DFT results

Task: estimate the SevenNet-l3i5 (machine-learned potential) result for Al1 Cu6 Sn1 [P-6m2].
Answer: unit-cell volume (8 atoms) 107.3 Å³ and volume per atom 13.42 Å³

Task: estimate the PBEsol+D3(BJ) result for LaSF [P-6m2].
Answer: unit-cell volume (Z = 1) 56.20 Å³

Q: What does PET-MAD-S 1.6 (machine-learned potential) give for Ag2CdGeSeTe3 [Cm]?
A: The unit-cell volume is 492.1 Å³ and the number of formula units Z is 2.

Task: estimate the r2SCAN meta-GGA result for YRh2B2C [I4/mmm].
Answer: unit-cell volume 146.9 Å³ and number of atoms in the cell 12

Q: What does PET-OMAD-S (machine-learned potential) give for Au1 O3 V1 [Cm]?
A: The unit-cell volume (Z = 2) is 157.7 Å³.

Task: estimate the r2SCAN meta-GGA result for B2 C1 Np1 [R-3m].
Answer: unit-cell volume (hexagonal axes) 409.3 Å³ and number of formula units Z 9

Q: What does SevenNet-l3i5 (machine-learned potential) give for La1 Mo2 N1 Si2 [I4/mmm]?
A: The unit-cell volume (Z = 2) is 207.7 Å³ and the volume per atom is 17.31 Å³.

Task: estimate the r2SCAN+rVV10 result for Ni6SiSe4 [I4/mmm].
Answer: unit-cell volume (22 atoms) 358.4 Å³

Q: What does r2SCAN meta-GGA give for Be2Zn3Se3TeS [Cm]?
A: The unit-cell volume is 416.2 Å³ and the number of formula units Z is 2.

Q: What does r2SCAN+rVV10 give for ordered Cs2.5Na0.5As [R-3m]?
A: The unit-cell volume (hexagonal axes) is 1016 Å³ and the number of atoms in the cell is 24.

Task: estimate the vdW-DF3-opt2 result for B3 Ga1 N3 P1 [Amm2].
Answer: unit-cell volume (Z = 2) 205.6 Å³

Task: estimate the rVV10 result for B2 In1 N3 [Fmm2].
Answer: unit-cell volume 272.4 Å³ and number of formula units Z 4

Q: What does r2SCAN meta-GGA give for Ba3 Ca1 Mg8 [R3m]?
A: The unit-cell volume (hexagonal axes) is 1176 Å³ and the number of formula units Z is 3.

Task: estimate the HSE06 hybrid DFT result for ordered MgSe0.8Te0.2 [I4/m].
Answer: unit-cell volume (20 atoms) 429.2 Å³

Task: estimate the PBE+D3 result for ordered Cd0.75Zn0.25S [P-43m].
Answer: unit-cell volume 187.1 Å³ and number of atoms in the cell 8

Task: estimate the r2SCAN meta-GGA result for As2 Ni1 Rb2 [Cmcm].
Answer: unit-cell volume 580.8 Å³ and number of formula units Z 4

Q: What does MACE-MPA-0 (machine-learned potential) give for Ag1 Co1 Sc2 [P4/mmm]?
A: The unit-cell volume is 70.92 Å³ and the number of atoms in the cell is 4.

Task: estimate the DFT (PBEsol) result for Br4 Na2 Zn1 [Cmmm].
Answer: unit-cell volume 389.1 Å³ and number of formula units Z 2

Task: estimate the r2SCAN meta-GGA result for Ga4 Ir2 Mn1 [R-3m].
Answer: unit-cell volume (hexagonal axes, 21 atoms) 317.9 Å³ and volume per atom 15.14 Å³

Task: estimate the r2SCAN meta-GGA result for Ba9In3N2 [P-3m1].
Answer: unit-cell volume (Z = 1) 539.1 Å³ and volume per atom 38.51 Å³

Task: estimate the PET-OMat-S (machine-learned potential) result for Ti5Mn4Co [P4/mmm].
Answer: unit-cell volume 132.3 Å³ and number of formula units Z 1

Q: What does PET-MAD-S 1.6+D3(BJ) (machine-learned potential) give for Cs2KInF4 [Cm]?
A: The unit-cell volume (Z = 2) is 387.9 Å³.

Q: What does PET-OMat-S (machine-learned potential) give for Co1 Ti4 Zn3 [P4/mmm]?
A: The unit-cell volume (Z = 1) is 119.7 Å³.

Q: What does r2SCAN meta-GGA give for Al2 Cu1 Pt1 [P3m1]?
A: The unit-cell volume is 57.75 Å³ and the number of atoms in the cell is 4.